Calculated properties

At the BLYP level, SnC2N4 (space group Pn-3m) shows an atomic volume of 28.6 Å3/atom.